Computed values

Within r2SCAN+U, Sr2LaV3O9 in C2/m is found to have a ΔE_hull of 8 meV/atom and a density ρ of 5.80 g/cc.
NaTlPuBr6 in P-31c was studied in r2SCAN+rVV10, where its ΔE_hull equals 28 meV/atom, its cohesive energy equals 3.27 eV/atom, its density ρ equals 4.95 g/cc and its heat of formation with spin-orbit effects included equals -1.479 eV/atom.
BiCdInCl6 in P-31c was studied in r2SCAN+rVV10, where its ΔE_hull equals 82 meV/atom, its cohesive energy equals 2.83 eV/atom, its density ρ equals 3.91 g/cc and its heat of formation with spin-orbit effects included equals -1.175 eV/atom.
Within r2SCAN, spurrite (Ca5Si2O8(CO3)) is found to have a ΔE_hull of 0.0 meV/atom, a cohesive energy of 6.18 eV/atom and a density ρ of 3.05 g/cc. Experimentally, Ca5Si2O8(CO3) (P21/c) has a density of 3 g/cm³ (paraspurrite).
Mn3Cr2Si3O12 garnet was studied in r2SCAN+U, where its ΔE_hull equals 14 meV/atom and its density ρ equals 4.43 g/cc.
Within r2SCAN, Ca(AsF6)F in P-1 is found to have a ΔE_hull of 4 meV/atom, a cohesive energy of 4.20 eV/atom and a density ρ of 3.65 g/cc.
Within r2SCAN+U, CoMn2(PO4)3 in P-1 is found to have a ΔE_hull of 34 meV/atom and a density ρ of 3.57 g/cc.
Within r2SCAN+U, KFeF3 in Cmmm is found to have a ΔE_hull of 0.0 meV/atom and a density ρ of 3.61 g/cc.